Calculated properties

According to PBE0, ordered Ga0.6Al0.4P0.6Sb0.4 [Imm2, no. 44] (-3% biaxial strain in (001), no Poisson relaxation) has a calculated band gap of 1.38 eV.
According to HISS, TiCoNiAl [P4222, no. 93] has a calculated band gap of 0.00 eV.
At the HSE06 level, Rb5PdAs2 [P63/mmc, no. 194] shows a calculated band gap of 0.00 eV.
According to PBEsol+D3(BJ), ordered Mg0.75Hg0.25Te0.25Se0.75 [Ima2, no. 46] has a calculated band gap of 1.12 eV.
According to HSE06, ordered Mg0.5Zn0.5Te0.5Se0.5 [R3m, no. 160] has a calculated band gap of 2.54 eV.
According to HSE06, Ca3MnBr2Cl6 [C2/m, no. 12] has a calculated band gap of 5.32 eV.
At the HSE12s level, ordered MgS0.75Te0.25 [Cm, no. 8] shows a calculated band gap of 2.80 eV.
At the r2SCAN level, Ni4GeP [Pnma, no. 62] shows a calculated band gap of 0.00 eV.